Simulation summary

Ca2MgIn6 [P-3m1, No. 164]
functional: r²SCAN
convex hull distance ΔE_hull: 59 meV/atom
energy of cohesion: 2.62 eV/atom
density of states at the Fermi level: 0.35 per eV per atom
γ_band: 7.47 mJ/(mol K²)
D_calc: 5.54 g cm⁻³

FePd6Au [P4/mmm]
functional: r²SCAN
convex hull distance ΔE_hull: 4 meV/atom
energy of cohesion: 4.21 eV/atom
density of states at the Fermi level: 0.77 per eV per atom
γ_band: 14.48 mJ/(mol K²)
D_calc: 12.36 g cm⁻³
ΔEf with SOC: -0.126 eV/atom

La2YAu [P4mm, No. 99]
functional: r²SCAN
convex hull distance ΔE_hull: 56 meV/atom
energy of cohesion: 4.30 eV/atom
density of states at the Fermi level: 0.86 per eV per atom
γ_band: 8.16 mJ/(mol K²)
D_calc: 7.61 g cm⁻³
ΔEf with SOC: -0.458 eV/atom

Ag4ZnGa3 [Immm, No. 71]
functional: r²SCAN
convex hull distance ΔE_hull: 90 meV/atom
energy of cohesion: 2.62 eV/atom
density of states at the Fermi level: 0.26 per eV per atom
γ_band: 4.88 mJ/(mol K²)
D_calc: 8.64 g cm⁻³